- Ba2ScBi2 [Ibam]: r2SCAN+rVV10 maximum spin moment within an atomic sphere 0.51 Bohr magnetons